Computed values

With r2SCAN, we obtain for CaPtO3 [P6322, #182] a Pt–O nearest-neighbor distance of 2.03 angstrom and a Ca–O nearest-neighbor distance of 2.39 angstrom.
Calculations on Sr2GeI2 [P21/m] (temperature: 300) with derived from AMSET without the carriers' screening of phonons (r²SCAN's bands fitted to HSE06's, with spin-orbit coupling), and from the phonons' Boltzmann equation (r²SCAN+rVV10) yield a peak p-type ZT at 600 K with the lattice thermal conductivity scaled from 300 K of 0.3.
With r2SCAN, we obtain for Sc2AsS [P63/mmc, #194] an As quadrupolar coupling magnitude of 12.8 MHz, a highest NQR transition frequency for As of 6.39 MHz, a main component V_zz of the EFG tensor at S of -0.05 ×10²¹ V/m², a sulfur electric field gradient (EFG) asymmetry parameter of 0.00, a S quadrupolar coupling magnitude of 0.085 MHz and a highest NQR transition frequency for S of 0.043 MHz.
With r²SCAN+U, we obtain for SrV3O7 [Pnma] a compliance coefficient S11 (0 K) of 59.6 1/TPa, a compliance coefficient S22 (0 K) of 7.10 1/TPa, a compliance coefficient S33 (0 K) of 6.59 1/TPa, a compliance coefficient S12 (0 K) of -11.6 1/TPa, a compliance coefficient S13 (0 K) of 0.44 1/TPa and a compliance coefficient S23 (0 K) of -1.14 1/TPa.
Calculations on ScMgPt2 [Fm-3m] with r2SCAN yield a ΔH_f of -1.13 eV atom⁻¹.
Calculations on HfW2O8 [P-3m1, #164] with r²SCAN+D3(BJ)-ATM+SOC yield a mean atomic volume of 16.1 Å³ per atom.
With r²SCAN+U shifted to the HSE06 gap, we obtain for AlNbVO6 [P42nm, #102] a static index of refraction (electronic only) of 2.28, an electronic contribution to the dielectric constant of 5.20, an optical constant n at 589 nm of 2.37, an optical anisotropy Δn in the long-wavelength limit of 0.056, a birefringence value (Δn) at λ = 589 nm of 0.052 and an Abbe value of 18.
Calculations on Pnma BaCu2Se2(101) on R-3m Bi2Te2Se(0001) with r²SCAN+rVV10 with HSE06 band edges yield a band offset VBM(BaCu2Se2) − VBM(Bi2Te2Se) of 0.607 eV and a band offset CBM(BaCu2Se2) − CBM(Bi2Te2Se) of 2.00 eV.
With r2SCAN, we obtain for SrLa2YFe [P4/mmm, #123] a number of 5d electrons per lanthanum atom in filled states of 2.5, a band center ε_5d − E_F of occupied La states of -1.25 eV, a number of 4f electrons per lanthanum atom in filled states of 0.1, a band center ε_4f − E_F of occupied La states of -0.92 eV, a number of 4d electrons per yttrium atom in filled states of 1.9 and a band center ε_4d − E_F of occupied Y states of -1.09 eV.
Calculations on Nb2WRh [P4/mmm, #123] with r2SCAN yield a main component V_zz of the EFG tensor at Rh of -7.93 ×10²¹ V/m² and a rhodium electric field gradient (EFG) asymmetry parameter of 0.00.
Calculations on ScZrGa4 [Immm] with r2SCAN yield an elastic tensor component C44 of 82.8 GPa, an elastic tensor component C55 of 66.6 GPa and an elastic tensor component C66 of 83.6 GPa.
Calculations on a neutral Te vacancy in 1T-RhTe2 [P-3m1] (Te-rich) with r²SCAN+rVV10 yield a ΔE_f without atomic relaxation of 2.38 eV and a Δμ_tot of 0.0 Bohr magnetons.